First-principles data

r2SCAN meta-GGA gives RbNa2AgSO (Pmn21) a mean nearest-neighbour (NN) distance of sulfur for a coordination number of 4 of 2.585 Å.